InSiSe3 (P-31m) | r2SCAN+rVV10 | root-mean-square displacement of In along one axis at 298 K: 0.121 angstrom | root-mean-square displacement of Si along one axis at 298 K: 0.102 angstrom | root-mean-square displacement of Se along one axis at 298 K: 0.109 angstrom
WTi2B2, (100)-oriented slab, thickness ≈ 9 Å, indices referred to the ordered cell, Zr substituted for the outermost Ti | hybrid DFT (HSE06) | work function: 3.4 eV
NiAu5Ir4 (P4/mmm), at the lattice parameters of Ir4Rh5Ni | DFT (r2SCAN) | mean nearest-neighbour (NN) spacing: 2.649 angstrom | mean bond length between the Au site and its 12 nearest neighbours: 2.685 angstrom
AuMg3Y4 (P4/mmm) | DFT (r2SCAN) | formation energy: -0.3 eV/atom
Sr6CaSn(BO3)6 (R-3) | DFT (r2SCAN) | mean net atomic charge of Sr from Bader analysis: 1.66 e | mean net atomic charge of Ca from Bader analysis: 1.63 e | mean net atomic charge of Sn from Bader analysis: 2.61 e | mean net atomic charge of B from Bader analysis: 2.40 e | mean net atomic charge of O from Bader analysis: -1.59 e
NiZr2Si (P2_1/m) | DFT (r2SCAN) | ε_2^inter(0.5 eV): 82 | ε_2^inter(0.75 eV): 43 | ε_2^inter(1 eV): 27 | ε_2^inter(1.25 eV): 24 | ε_2^inter(1.5 eV): 22 | ε_2^inter(2 eV): 14
Zn5S4Te (I-4) | OFR2 | hole effective mass m_h* harmonically averaged over directions: 0.380 m_0
IrFeBaAs2 (I-4m2) | DFT (r2SCAN) | paramagnetic Curie–Weiss temperature: -761 K
Mg5CdO6 (C2/m), electrons | HSE06+SOC | peak thermoelectric power factor per relaxation time at 300 K: 2.4 ×10¹⁰ W/(m K² s) | peak thermoelectric power factor per relaxation time at 600 K: 6.6 ×10¹⁰ W/(m K² s) | peak thermoelectric power factor per relaxation time at 900 K: 12 ×10¹⁰ W/(m K² s)
TlC3H2Se (P-1) | r2SCAN+SOC | intrinsic S at 900 K: -90 uV/K
K2BO3H (Pnma) | DFT (r2SCAN) | magnitude of the B quadrupole coupling constant: 2.46 MHz | highest ν_NQR(B): 1.32 MHz
GaPdNiSr (R3m) | DFT (r2SCAN) | shortest Ni–Ga bond length: 2.48 angstrom | shortest Pd–Ga bond length: 2.52 angstrom | shortest Sr–Ni bond length: 3.01 angstrom